Simulation summary

formula  space group  case  method  remark  result  lab value
barium copper tin selenide  Ama2  -  r²SCAN+rVV10  -  mass per unit volume 5.56 g/cc; E$_{hull}$ (compound itself excluded from the hull) 4 meV/atom; E$_{coh}$ per atom 3.97 eV/atom  density = 5.555 g/cm³ (orthorhombic, calculated from X-ray cell)
O$_{66.67}$Si$_{16.67}$Zr$_{16.67}$ glass  -  phosphorus on the silicon site, mean of the individual site values  r2SCAN meta-GGA  the same calculation in HSE06 failed its lab check; a learned potential made the glass  charge-state transition level (+1/0) referenced to the VBM 3.90 eV; charge-state transition level (0/-1) referenced to the VBM 2.80 eV; charge-state transition level (+1/-1) referenced to the VBM 3.35 eV  -
Ti$_3$Mn$_2$Al$_3$  Immm  -  r2SCAN meta-GGA  -  C44 108 GPa; C55 88.6 GPa; C66 122 GPa  -
chromium(IV) fluoride  I4$_1$md  -  r²SCAN+U  -  average QTAIM charge of Cr 2.32 e; average QTAIM charge of F -0.58 e  -
Tl2Cd2(SO4)3  P213  -  SCAN  -  elastic stiffness c33 76.4 GPa; elastic stiffness c44 17.2 GPa; elastic stiffness c66 17.2 GPa  C44 = 19.5 GPa (I (cubic), single crystal, Brillouin scattering)
BaCaMgSbP  Cmc2$_1$  T/K = 600  r²SCAN+rVV10  -  cubic anharmonicity of the forces at classical thermal amplitudes as a percentage of the harmonic term 26; four-phonon scattering as a percentage of all scattering of heat-carrying phonons 8; percentage contribution of tunneling to thermal conductivity 9  -
Ag$_3$Zn$_7$Ga$_2$  P2/m  -  r2SCAN meta-GGA  -  real part of the dielectric function at 633 nm -29; imaginary part of the relative permittivity at 633 nm 25  -
Ca$_2$CuZn$_6$  P$\bar{3}$m1  -  r2SCAN meta-GGA  -  average volume of calcium atoms by Bader partitioning 13.9 Å^3; average volume of copper atoms by Bader partitioning 19.3 Å^3; average volume of zinc atoms by Bader partitioning 18.9 Å^3  -
HfAuAg2  I4/mmm  -  DFT (PBEsol)  -  elastic stiffness c13 128.0 GPa; elastic stiffness c33 171.8 GPa; elastic stiffness c44 74.20 GPa; direction-averaged ω$_p$ 4.511 eV; in-plane Drude plasma frequency 5.020 eV; intraband plasma energy for polarisation parallel to the c axis 3.261 eV  -
BaCdF$_4$  I4$_1$/amd  -  r²SCAN+rVV10  -  total magnetic moment per atom 0.0 μB per atom  -
MgMn$_2$I$_6$  P$\bar{3}$1m  -  r²SCAN with spin-orbit coupling in second variation  -  orbital moment m$_L$ of the most magnetic atom calculated with r²SCAN 0.017 μB  -
Yb$_2$Ga  Pnma  -  r2SCAN meta-GGA  -  C11 38.5 GPa; C12 31.2 GPa; C13 22.6 GPa; C22 78.1 GPa; C23 28.6 GPa; C33 80.4 GPa  -
Ho$_2$NiAs$_2$  P6$_3$/mmc  -  r2SCAN meta-GGA  -  average QTAIM charge of Ho 1.70 e; average QTAIM charge of Ni -0.44 e; average QTAIM charge of As -1.48 e  -
MgZn2S3  P3m1  -  HSE12  -  calculated energy gap 3.9 eV  -
LiInTeSe  Cc  -  r²SCAN+rVV10  -  modulus of the indium nuclear quadrupole coupling e²Qq/h 11.5 MHz; highest nuclear quadrupole resonance frequency of indium 1.87 MHz; principal component of the electric field gradient at the tellurium site -38.1 ×10²¹ V/m²; EFG asymmetry (Te) 0.58; principal component of the electric field gradient at the selenium site -22.5 ×10²¹ V/m²; EFG asymmetry (Se) 0.74  -
cubic ScNiSb(110)/orthorhombic PbZrO$_3$(100) stack, coincidence cell 2  -  -  r²SCAN+rVV10 with HSE06 band edges  -  VBM of the film relative to the substrate 1.98 eV; CBM of the film relative to the substrate -1.20 eV  -